First-principles data

When Sr2MgCdAs2Te (space group R3m) is calculated with r²SCAN+rVV10, the unit-cell volume (hexagonal axes) is 594.3 Å³ and the number of formula units Z is 3.
We ran GGA-PBEsol on CsVCl$_{6}$ (space group F$\bar{4}$3m) (remark: doubtful: two programs disagree under PBEsol) and found that its unit cell volume (32 atoms) is 1006 Å³.
We ran r²SCAN on Co$_{9}$P (space group C2/m) and found that its cell volume V (40 atoms) is 430.8 Å³.
We ran r²SCAN on AcSi$_{3}$ (space group R$\bar{3}$m) and found that its volume of the unit cell (hexagonal axes) is 776.5 Å³, its number of atoms in the cell is 36 and its volume per atom is 21.57 Å³.
When KSnS$_{3}$ (space group P$\bar{1}$) is calculated with r²SCAN+rVV10, the unit cell volume (Z = 2) is 263.0 Å³.
We ran GGA-PBEsol on Ba$_{3}$HfZrO$_{7}$ (space group Cmcm) and found that its conventional cell volume is 749.1 Å³ and its number of formula units Z is 4.
When MgCu$_{2}$Si (space group Fm$\bar{3}$m) is calculated with r²SCAN, the volume of the conventional unit cell is 210.6 Å³, the number of atoms in the cell is 16 and the volume per atom is 13.16 Å³.
We ran r²SCAN on Ca$_{3}$GdSi$_{8}$ (space group P$\bar{4}$m2) and found that its conventional cell volume is 243.6 Å³, its number of atoms in the cell is 12 and its volume per atom is 20.30 Å³.
When C$_{14}$H$_{16}$FeN$_{2}$O$_{6}$ (space group P2$_{1}$/c) is calculated with r²SCAN+rVV10, the volume of the unit cell is 695.8 Å³ and the number of formula units Z is 2.
We ran HSE06 on Rb$_{2}$HgSnS$_{4}$ (space group C2) and found that its volume of the unit cell is 491.8 Å³, its number of formula units Z is 2 and its volume per atom is 30.74 Å³.
When cubic perovskite SrTcO$_{3}$ is calculated with r²SCAN, the cell volume (5 atoms) is 62.15 Å³ and the volume per atom is 12.43 Å³.
We ran GGA-PBEsol on TiNiGe (space group Pnma) and found that its unit cell volume is 161.9 Å³ and its number of atoms in the cell is 12.
We ran HSE06 on CaY2HfO6 (space group R3) and found that its unit cell volume (hexagonal axes) is 414.9 Å³, its number of formula units Z is 3 and its volume per atom is 13.83 Å³.
We ran r²SCAN on Rh$_{5}$In$_{4}$Sn (space group P4/mmm) and found that its unit cell volume (Z = 1) is 165.5 Å³ and its volume per atom is 16.55 Å³.
When Cu$_{3}$Al$_{3}$Ge$_{8}$Se$_{14}$ (space group C2) is calculated with r²SCAN, the volume of the unit cell (Z = 2) is 1322 Å³ and the volume per atom is 23.60 Å³.
We ran HSE06 on Ti$_{3}$InC$_{2}$ MAX phase and found that its conventional cell volume (Z = 2) is 158.5 Å³.